Calculated properties

## Cu₂ScZr [Pm, no. 6]
DFT-r2SCAN results
elastic tensor component C46: -1.0 GPa

## NaI2 [C2/c]
r2SCAN+rVV10 results
Bader volume averaged over Na sites: 10.5 Å3
Bader volume averaged over I sites: 49.9 Å3

## STe [P2₁2₁2₁, no. 19]
r2SCAN + SOC results
magnitude of the valence-band spin splitting: 22 meV
spin-splitting coefficient αVB: 0.32 eV Å
spin splitting of the conduction band: 26 meV

## Co₄FeNi₃ [I4/mmm, no. 139]
DFT-r2SCAN results
net magnetic moment μ: 1.54 μB per atom

## Hg₂SSe₂Te₂Zn₃ [P1, no. 1], ordered, space group P1, 59% unlike pairs
Stillinger-Weber (force field) results
volume: 26.3 Å³/atom

## AgPmSrTe₃ [P2₁/m, no. 11]
r2SCAN+rVV10 results
E_form: -1.43 eV/atom

## Ni₅Sn [P6̄2m, no. 189]
PET-OMat-S (machine-learned potential) results
remark: without LO-TO splitting
highest optical phonon frequency at Γ: 268 cm^-1

## B₂Fe₄SiW [I4/mcm, no. 140], (001) slab
DFT-r2SCAN results
electron work function: 4.99 eV

## RhS₆V₃ [P1̄, no. 2]
DFT-r2SCAN results
elastic tensor component C44: 71.3 GPa
elastic tensor component C55: 69.2 GPa
elastic tensor component C66: 56.2 GPa
elastic tensor component C14: 1.2 GPa
elastic tensor component C15: 4.8 GPa
elastic tensor component C16: 3.7 GPa

## AuP₃S₄Y₈ [R3̄m, no. 166]
DFT-r2SCAN results
volume: 22.4 Å³/atom

## Al₂B₂Fe₃ [P2/m, no. 10]
DFT-r2SCAN results
elastic tensor component C11: 303 GPa
elastic tensor component C12: 83.2 GPa
elastic tensor component C13: 130 GPa
elastic tensor component C22: 351 GPa
elastic tensor component C23: 83.4 GPa
elastic tensor component C33: 343 GPa

## Pt2CuAl [I4/mmm]
RPA@r2SCAN results
E_form: -0.74 eV/atom